Calculated properties

| crystal | space group | functional | result |
|---|---|---|---|
| K2Tl3InBr6 | C2/m | r2SCAN+rVV10 | energy above hull (E_hull) 31 meV per atom; E_coh per atom 2.93 eV/atom; density ρ 5.01 g cm⁻³; formation enthalpy with spin-orbit coupling -1.185 eV/atom |
| Cs2BaHgF6 | Fm-3m | r2SCAN | energy above hull (E_hull) 60 meV per atom; E_coh per atom 3.80 eV/atom; density ρ 5.35 g cm⁻³; formation enthalpy with spin-orbit coupling -2.876 eV/atom |
| Tl2NpW3O12 | R-3m | r2SCAN+U | energy above hull (E_hull) 48 meV per atom; density ρ 7.77 g cm⁻³ |
| Tl3MnIn3Cl8 | R-3m | r2SCAN+U+rVV10 | energy above hull (E_hull) 88 meV per atom; density ρ 4.39 g cm⁻³; formation enthalpy with spin-orbit coupling -1.067 eV/atom |